DFT results

C on N's site in Mg8ZnN6 [P63/mcm] was studied in r2SCAN, against HSE06's band edges, where its depth ΔE of the deepest defect level from the closer of Ec and Ev equals 0.99 eV and its C acceptor ionization energy equals 0.99 eV.
The point defect H(i) in CuBS2 [P21/c] was studied in r2SCAN+rVV10, against HSE06's band edges, where its depth ΔE of the deepest defect level from the closer of Ec and Ev equals 0.52 eV, its donor CTL below the CB minimum equals 1.24 eV and its acceptor level above the VBM equals 0.52 eV.